First-principles data

Q: What does r²SCAN+rVV10 give for RhBS2 (I-42d)?
A: The volume of the conventional unit cell (16 atoms) is 222.9 Å³.

Task: estimate the PBEsol result for Sc2HfIr4Al (R-3m).
Answer: volume of the unit cell (hexagonal axes, 24 atoms) 379.7 Å³ and volume per atom 15.82 Å³

Task: estimate the r2SCAN result for Mo2RuPd (I4/mmm, no. 139).
Answer: conventional cell volume 117.7 Å³ and number of formula units Z 2

Task: estimate the r2SCAN result for Zr7As4 (C2/m).
Answer: unit-cell volume (Z = 4) 880.0 Å³ and volume per atom 20.00 Å³

Task: estimate the PBEsol result for Al4ZrNbO10 (Amm2, no. 38).
Answer: conventional cell volume 351.6 Å³ and number of formula units Z 2

Task: estimate the r2SCAN result for Au2Ga2Sn (P6_3/mmc, no. 194).
Answer: unit-cell volume (10 atoms) 204.0 Å³

Task: estimate the r2SCAN result for Mg2Cu (P-3m1, no. 164).
Answer: volume of the unit cell (Z = 2) 109.8 Å³

Q: What does N12 give for GeSi4 (C2/m, no. 12)?
A: The volume of the unit cell is 396.9 Å³ and the number of atoms in the cell is 20.

Q: What does PET-OMAD-S (machine-learned potential) give for In2Al3P3As2 (Cm, no. 8)?
A: The cell volume V (20 atoms) is 464.5 Å³.

Q: What does HSE06 give for BiMgBeO2(AsO4) (P2_1/c, no. 14)?
A: The volume of the conventional unit cell is 463.2 Å³ and the number of formula units Z is 4.

Task: estimate the PBEsol result for WPd2 (Immm).
Answer: cell volume 87.58 Å³ and number of atoms in the cell 6

Task: estimate the r2SCAN result for B2 TiRh.
Answer: unit cell volume (2 atoms) 29.52 Å³

Q: What does r²SCAN+rVV10 give for BaHgSe2 (Amm2, no. 38)?
A: The volume of the unit cell (Z = 4) is 497.0 Å³.

Q: What does HSE06 give for antiperovskite Ca3BiN (Pm-3m, no. 221)?
A: The volume of the conventional unit cell is 116.8 Å³ and the number of formula units Z is 1.

Q: What does r2SCAN give for NiAlO3 (R-3, no. 148)?
A: The unit cell volume (hexagonal axes, Z = 6) is 264.0 Å³.

Q: What does r2SCAN give for AgNiS2 (P63/mmc)?
A: The volume of the unit cell is 140.2 Å³, the number of atoms in the cell is 8 and the volume per atom is 17.53 Å³.

Task: estimate the MACE-MPA-0 (machine-learned potential) result for Zn2ScAl3O8 (R-3m).
Answer: unit-cell volume (hexagonal axes) 436.3 Å³ and number of atoms in the cell 42

Task: estimate the r²SCAN+rVV10 result for Nb2SeS2 (P2_1/m, no. 11).
Answer: volume of the conventional unit cell (10 atoms) 185.5 Å³

Task: estimate the LDA result for Mn2RuAuSb2 (P-4m2).
Answer: unit-cell volume 112.6 Å³, number of atoms in the cell 6 and volume per atom 18.77 Å³

Task: estimate the HSE12 result for CuCrSe2 (R3m, no. 160).
Answer: conventional cell volume (hexagonal axes) 231.7 Å³, number of atoms in the cell 12 and volume per atom 19.31 Å³

Task: estimate the LDA result for BaZn2As2 (P-3m1, no. 164).
Answer: volume of the conventional unit cell 114.4 Å³, number of formula units Z 1 and volume per atom 22.88 Å³

Q: What does PET-MAD-S 1.6 (machine-learned potential) give for HfZrTa2Ge2 (I4mm)?
A: The unit-cell volume is 221.3 Å³ and the number of formula units Z is 2.

Task: estimate the PBEsol result for PdZnAs (F-43m).
Answer: conventional cell volume (Z = 4) 205.5 Å³

Q: What does LDA give for B32 LiAl?
A: The cell volume V (16 atoms) is 243.2 Å³.

Q: What does PET-OMat-S (machine-learned potential) give for Ba4SbTe2I (Cmme, no. 67)?
A: The cell volume is 1447 Å³ and the number of atoms in the cell is 32.

Task: estimate the SCAN+rVV10 result for AuPd (P-6m2, no. 187).
Answer: cell volume V 31.62 Å³ and number of formula units Z 1

Task: estimate the PET-OMat-S (machine-learned potential) result for TiPd2Sn (I4/mmm, no. 139).
Answer: cell volume (Z = 2) 135.2 Å³

Task: estimate the r2SCAN result for rutile NbO2.
Answer: cell volume V 70.62 Å³ and number of formula units Z 2

Task: estimate the PET-OMat-S+D3(BJ) (machine-learned potential) result for In3AlP4 (Pm, no. 6).
Answer: unit cell volume (8 atoms) 192.6 Å³ and volume per atom 24.08 Å³

Task: estimate the PBEsol result for Sc3Ir4Al (P4/mmm, no. 123).
Answer: unit cell volume 123.7 Å³ and number of formula units Z 1

Q: What does PBEsol give for AgCu7O4 (P2/m, no. 10)?
A: The cell volume V (Z = 1) is 157.6 Å³.

Q: What does BEEF-vdW give for SrHg2InBi (C2/m, no. 12)?
A: The unit cell volume is 643.0 Å³ and the number of formula units Z is 4.